Calculated properties

V₂O₅ (space group Pnma) by r2SCAN+rVV10 → conventional cell volume 346.4 Å³, number of atoms in the cell 28
IrRu (space group R-3m) by SCAN → unit cell volume (hexagonal axes, Z = 3) 80.11 Å³, volume per atom 13.35 Å³